Computed values

Crystal	Symmetry	System	expt.	Functional	Remark	Result
Pb3C2Ge	#44	-	-	DFT-PBEsol	-	density of states within about 0.2 eV of the Fermi energy 0.167 states/eV per atom; Hill shear modulus 30.99 GPa; Hill Young's modulus EH 80.71 GPa; Poisson's ratio (Hill) 0.302; polycrystalline longitudinal elastic wave velocity vl 3.499 km s⁻¹; speed of sound (shear waves, polycrystal) 1.863 km s⁻¹
NpPbRb2S4	#10	-	-	r2SCAN+rVV10	-	average net Bader charge per Rb atom 0.80 e; average net Bader charge per Pb atom 1.05 e; average net Bader charge per Np atom 2.04 e; average net Bader charge per S atom -1.17 e
VAl8	I4/mmm	-	-	DFT-HSE06	doubtful	formation energy -0.08 eV per atom
CuSrAs	#194	electrons	-	r2SCAN + SOC	The undoped crystal's own electrons and holes change the coefficient by 10 μV/K or more up to 10¹⁹ per cm³ at 300 K, up to 10²⁰ at 600 K and up to 10²⁰ at 900 K, and the second set's often at heavier doping and lower temperature too. Those values, of which some even have their sign reversed, hang on the gap, and on giving electrons and holes the same relaxation time. r2SCAN usually makes a gap too narrow. HSE06 gives these bands a gap of 0.49 eV	Seebeck coefficient S at T = 300 K and doping concentration 1e+18 cm⁻³ 34 μV K⁻¹; Seebeck coefficient S at T = 300 K and doping concentration 1e+19 cm⁻³ -184 μV K⁻¹; Seebeck coefficient S at T = 300 K and doping concentration 1e+20 cm⁻³ -190 μV K⁻¹; Seebeck coefficient S at T = 300 K and doping concentration 1e+21 cm⁻³ -55 μV K⁻¹
Al3Ag7	#2	-	-	DFT-r2SCAN	-	unit cell dimension a 4.102 Å; unit-cell edge length b 5.685 Å; cell parameter along the c axis 7.598 Å
CuBaS2	#129	-	-	DFT-r2SCAN	-	formation energy -1.36 eV per atom
NbCu2NaS4	#40	-	-	r2SCAN shifted to the HSE06 gap	-	refractive index n along [100] at λ = 589 nm 2.45; b-axis refractive index at 589 nm 2.46; refractive index nc at 589 nm 2.62
HgBe3S3Se	#156	-	-	DFT-PBEsol	doubtful	ε∞ (isotropic average) 6.638; polarization-averaged long-wavelength refractive index 2.576
Pb2ZnO2Br2	C2/m	-	-	LDA+U	-	computed smallest direct gap 2.368 eV
Mn5SiB2	#140	(114) facet	-	DFT-r2SCAN	-	E_surf 2.38 J/m2
HfZrSe3Te	C2/m	sheet, 1 layer	-	r2SCAN+D3(BJ)	-	formation energy -1.32 eV per atom
WO(P2O7)	Pnma	holes	-	r2SCAN + SOC	The holes are so heavy that they may hop rather than move in bands, which the calculation assumes	Seebeck coefficient S at T = 300 K and doping concentration 1e+18 cm⁻³ 699 μV K⁻¹; Seebeck coefficient S at T = 300 K and doping concentration 1e+19 cm⁻³ 501 μV K⁻¹; Seebeck coefficient S at T = 300 K and doping concentration 1e+20 cm⁻³ 304 μV K⁻¹; Seebeck coefficient S at T = 300 K and doping concentration 1e+21 cm⁻³ 120 μV K⁻¹
pyrite FeS2	Pa-3	-	C44 = 105.2 GPa (pyrite, single crystal, 298 K)	vdW-DF2	-	single-crystal elastic constant C33 285 GPa; single-crystal elastic constant C44 84.4 GPa; single-crystal elastic constant C66 84.4 GPa
Sc5In2Te2	Cmce	(001) surface, ending in 2 Sc over In	-	DFT-r2SCAN	-	E_surf 1.06 J/m2
Hf2ON2	I4/mmm	(101) surface, ending in N over Hf, from the bulk band edges	-	DFT-r2SCAN	-	E_vac − E_VBM 5.22 eV
Fe2YBaO5	#51	-	-	r2SCAN+U	-	average net Bader charge per Ba atom 1.56 e; average net Bader charge per Y atom 2.25 e; average net Bader charge per Fe atom 1.58 e; average net Bader charge per O atom -1.39 e